DFT results

## rock-salt ScSb in Fm-3m
DFT (r2SCAN) results
net moment: 0.00 μB/formula unit